- Th3P4-type Nd$_{3}$S$_{4}$: r2SCAN, quasi-harmonic to first order r2SCAN-calculated average linear thermal expansivity at room temperature 21.3 10⁻⁶/K, average Grüneisen parameter at room temperature (r2SCAN) 2.996, thermal pressure coefficient αK_T at room temperature calculated with r²SCAN 5.23 MPa/K; vs expt.: linear thermal expansion coefficient 14.5 10⁻⁶/K